NaTi2CP (P4mm)
functional: MACE-MPA-0 (machine-learned potential)
conventional cell volume (Z = 1): 96.68 Å³
volume per atom: 19.34 Å³

LuZrN2 (R-3m)
functional: r2SCAN+D3(BJ)+SOC
conventional cell volume (hexagonal axes): 148.7 Å³
number of atoms in the cell: 12

MnP-type IrSi
functional: MACE-MPA-0 (machine-learned potential)
conventional cell volume (8 atoms): 115.2 Å³
volume per atom: 14.40 Å³

Zn2SSe (P3m1)
functional: r2SCAN
conventional cell volume: 169.0 Å³
number of formula units Z: 2

SnGe3 (P-6m2)
functional: PET-MAD-S 1.6+D3(BJ) (machine-learned potential)
conventional cell volume: 205.9 Å³
number of atoms in the cell: 8
volume per atom: 25.73 Å³

full-Heusler MnCo2Al
functional: PBEsol
conventional cell volume: 178.0 Å³
number of formula units Z: 4

Ti3NP (I4/mcm)
functional: PBEsol
conventional cell volume: 254.9 Å³
number of formula units Z: 4

L10 PtZn (P4/mmm)
functional: LDA
conventional cell volume (Z = 1): 27.10 Å³
volume per atom: 13.55 Å³

Ti4NO (I41md)
functional: PET-OMat-S (machine-learned potential)
conventional cell volume (Z = 4): 298.2 Å³
volume per atom: 12.42 Å³

Ca2Ni2Si (C2/c)
functional: r2SCAN
conventional cell volume: 371.6 Å³
number of atoms in the cell: 20

MgHgS2 (P-4m2)
functional: PET-OMAD-S (machine-learned potential)
conventional cell volume (4 atoms): 95.22 Å³

Mg3Al2S6 (R3)
functional: HSE06
conventional cell volume (hexagonal axes, Z = 3): 759.5 Å³